Calculated properties

Task: estimate the r2SCAN+rVV10 result for Cs3CeEr2S6 (space group C2/m).
Answer: net magnetisation (Er-4f moments not included) 0.00 μB per formula unit